Computed values

C6F6 (space group P21/c, no. 14)
functional: r2SCAN
calculated E_g^dir: 3.752 eV

C13H32Br2N2O2 (space group P1, no. 1)
functional: r2SCAN+rVV10
N 2p orbital occupancy per atom: 2.6
barycentre of the filled part of the N 2p band referenced to the valence band edge E_v: -6.08 eV
Br 4p orbital occupancy per atom: 5.7
barycentre of the filled part of the Br 4p band referenced to the valence band edge E_v: -0.20 eV

W2MoTe2Se4 (space group P-6m2)
functional: r2SCAN+rVV10
energy above the convex hull: 40 meV atom⁻¹
cohesive energy per atom: 4.76 eV per atom
ρ: 8.34 g/cm^3
formation energy per atom including spin-orbit coupling: -0.452 eV per atom

Rb2CuAl3Te6 (space group C2/c, no. 15)
functional: r2SCANh
calculated energy band gap: 2.75 eV